crystal & symmetry & functional & result \\
\hline
ScCuV2O7 & C2 & HSE06 & unit cell volume (22 atoms) 287.0 Å³ \\
WPt2Ni & I4/mmm & PET-OMat-S (machine-learned potential) & volume of the unit cell 114.8 Å³; number of formula units Z 2 \\
ε-InSe & P-6m2 & PBE+D3(BJ) & conventional cell volume (Z = 4) 232.2 Å³ \\
CaBi2Se4 & R-3m & rev-vdW-DF2 & unit cell volume (hexagonal axes) 594.5 Å³; number of atoms in the cell 21; volume per atom 28.31 Å³ \\
Tl2MgFCl3 & Immm & r2SCAN & cell volume V 338.4 Å³; number of atoms in the cell 14; volume per atom 24.17 Å³ \\
huanzalaite (magnesium tungstate) & - & PET-OMATPES (a learned potential that was trained on r2SCAN), at its own relaxed structure and not DFT's & cell volume (Z = 2) 131.5 Å³; volume per atom 10.96 Å³ \\
W2Se3Te & P3m1 & r2SCAN+rVV10 & unit cell volume 130.9 Å³; number of atoms in the cell 6 \\
Cs5Cd2Tl10 & C2/m & r2SCAN & cell volume V 1355 Å³; number of formula units Z 2 \\
LiTi5Sb3 & P63/mcm & r2SCAN & unit cell volume (Z = 2) 322.2 Å³ \\
GaSr2VO6 & P4/mmm & PBEsol & unit cell volume (10 atoms) 115.1 Å³ \\
K4Mg3NiF12 & Im-3m & PET-OMat-S+D3(BJ) (machine-learned potential) & cell volume 520.1 Å³; number of atoms in the cell 40 \\
Bi2O2Se (bismuth oxyselenide) & I4/mmm & PBEsol & unit cell volume (Z = 2) 182.3 Å³ \\
Cs3K2LiBi2 & R-3m & mBEEF & volume of the conventional unit cell (hexagonal axes, 24 atoms) 1087 Å³; volume per atom 45.27 Å³ \\
CaSc2HfO6 & R-3 & SevenNet-0 (machine-learned potential) & unit cell volume (hexagonal axes) 425.6 Å³; number of formula units Z 3 \\
MnPS3 (manganese phosphorus trisulfide) & C2/m & HSEsol & volume of the unit cell (Z = 4) 420.8 Å³ \\
TaSn3S2Se6 & P2/m & rev-vdW-DF2 & unit cell volume 300.3 Å³; number of formula units Z 1; volume per atom 25.03 Å³ \\